compound; system; method; drift mobility at 300 K (a) [cm²/(V s)]; drift mobility at 300 K (c) [cm²/(V s)]
chalcopyrite magnesium silicon phosphide; n-type carriers; PBEsol on HSE06 bands; 540; 450